First-principles data

compound & space group & functional & remark & result \\
\hline
C14H14N4S4 & P-1 & vdW-DF3-opt2 & - & unit-cell volume 383.4 Å³; number of atoms in the cell 36 \\
Fr2LuAgI2Br4 & I4/mmm & DFT-PBEsol & - & unit-cell volume (20 atoms) 727.3 Å³; volume per atom 36.37 Å³ \\
SrPdAu4 & Amm2 & DFT-PBEsol & - & unit-cell volume 241.5 Å³; number of atoms in the cell 12; volume per atom 20.12 Å³ \\
Y3NbRu4 & P4/mmm & DFT-PBEsol & - & unit-cell volume 143.9 Å³; number of formula units Z 1; volume per atom 17.99 Å³ \\
alpha-WCl6 & - & HSEsol & - & unit-cell volume (hexagonal axes, 21 atoms) 595.4 Å³ \\
Sc2GeSe & P3m1 & DFT (r2SCAN) & - & unit-cell volume 169.2 Å³; number of formula units Z 2 \\
LaPdSb2 & P4/nmm & PET-OMAD-S (machine-learned potential) & - & unit-cell volume 197.5 Å³; number of atoms in the cell 8 \\
ordered YHf1.5Ti0.5Rh3 & I4mm & DFT-PBEsol & - & unit-cell volume 420.2 Å³; number of atoms in the cell 24; volume per atom 17.51 Å³ \\
MnFeGa2 & P-1 & DFT (r2SCAN) & - & unit-cell volume (Z = 13) 741.0 Å³ \\
CoNi3Al4 & P4/mmm & DFT (r2SCAN) & - & unit-cell volume 93.67 Å³; number of atoms in the cell 8 \\
Ta3AlC & Pm-3m & DFT (r2SCAN) & - & unit-cell volume (5 atoms) 77.80 Å³; volume per atom 15.56 Å³ \\
CoRh5Ga4 & P4/mmm & DFT (r2SCAN) & - & unit-cell volume 134.1 Å³; number of formula units Z 1 \\
In3AsSe2 & Immm & DFT (r2SCAN) & - & unit-cell volume (Z = 2) 290.5 Å³ \\
Ba2NCl & R-3m & r²SCAN+rVV10 & - & unit-cell volume (hexagonal axes, Z = 3) 327.2 Å³ \\
Cs2LiCrBr6 & P-3m1 & r²SCAN+rVV10 & - & unit-cell volume (Z = 1) 303.9 Å³ \\
BeCN2 & Cmc21 & hybrid DFT (HSE06) & - & unit-cell volume 120.2 Å³; number of formula units Z 4 \\
Al2Ga2Sb3Bi & Pmm2 & DFT-PBEsol & - & unit-cell volume 237.0 Å³; number of formula units Z 1 \\
Pd3Rh & Pm-3m & DFT-PBE & - & unit-cell volume (4 atoms) 60.09 Å³ \\
MnCoNi6 & C2/m & DFT-PBE & - & unit-cell volume (16 atoms) 178.6 Å³; volume per atom 11.16 Å³ \\
MnAuTe4 & P2/m & r²SCAN+rVV10 & - & unit-cell volume (Z = 1) 166.1 Å³ \\
CsNa2Au3Bi2 & R-3m & PET-OMAD-S (machine-learned potential) & - & unit-cell volume (hexagonal axes) 711.4 Å³; number of atoms in the cell 24 \\
VMnFeGa & P4222 & DFT (r2SCAN) & doubtful: the cell isn't fully relaxed & unit-cell volume 204.9 Å³; number of atoms in the cell 16 \\
CdO & P63/mmc & OFR2 & - & unit-cell volume (Z = 2) 61.39 Å³ \\
rock salt LaSb & - & DFT (r2SCAN) & - & unit-cell volume 282.4 Å³; number of atoms in the cell 8 \\